First-principles data

Compound & Space group & System & Functional & Remark & Result \\
\hline
MgZnSeS & R3m & at 600 K & r²SCAN & - & a-axis phonon thermal conductivity κph 8.1 W/m-K; lattice thermal conductivity along the b axis 8.1 W/m-K; c-axis lattice thermal conductivity 6.1 W/m-K \\
Fm-3m CaO(100) on P4/nmm SnO(001) & - & - & r2SCAN+rVV10 & - & work of separation per unit area 0.296 J/m2; minimum atom–atom distance between film and substrate 3.65 Å; interface dipole (ID) -0.396 eV \\
Sc4Ru3Rh & I4/mmm & 99Ru Mössbauer spectrum & r²SCAN & - & average isomer shift relative to Ru metal -0.13 mm/s \\
monoclinic La3Tl3Se2STe3 & Cm & - & MS0 & - & E_f -1.37 eV atom⁻¹ \\
monoclinic Cr4Si2O7Cl2 & Pc & - & r2SCAN+U & - & 3p-projected electron count per Cl site in the occupied bands 5.6; centre of gravity of the occupied Cl 3p states with respect to the top of the valence band -3.75 eV \\
olivine-type Cd2GeO4 & - & - & BLYP & - & E_f -1.39 eV atom⁻¹ \\
Ba8Ag2In3 & Cmmm & - & r²SCAN & - & EFG Vzz (Ag) -2.71 ×10²¹ V/m²; electric field gradient asymmetry η at the silver nucleus 0.03 \\
In3AlSb4 & I-42m & at 300 K & r2SCAN+rVV10 & - & percentage ratio of third-order to harmonic forces under classical thermal sampling 18; % of heat-carrying phonon scattering from 4ph processes 20; tunnelling contribution as a percentage of thermal conductivity 1 \\
orthorhombic CdZnO2 & Pna2_1 & Cd_{i} & DD-RSH-CAM & further charges may be stable & trap level Et − Ev (2+/+) 2.39 eV; trap depth Ec − Et (2+/+) 0.07 eV; trap level Et − Ev (+/0) 2.44 eV; trap depth Ec − Et (+/0) 0.02 eV \\
CdSTe (87.5% Te)/CdMgTe (50% Cd) on a (001) CdTe substrate & - & - & HSE06+SOC & - & conduction band offset of Cd0.5Mg0.5Te with respect to CdS0.125Te0.875 0.676 eV; valence band offset of CdS0.125Te0.875 with respect to Cd0.5Mg0.5Te 0.274 eV; computed Eg(CdS0.125Te0.875) 1.10 eV; computed Eg(Cd0.5Mg0.5Te) 2.05 eV \\
orthorhombic Mo2Sn3Pb & Fmm2 & - & r2SCAN+SOC & - & D(E) averaged from about 0.4 eV below to about 0.4 eV above EF 0.465 states/eV per atom; ΔH_mix relative to MoSn2 (I4/mcm) and MoPb2 (I4/mcm) 11.41 meV/atom \\
HfNi2Si2 & I4/mmm & -1% uniaxial strain along [001] & DFT-LDA & - & cell volume per atom 12.9 Å³ per atom \\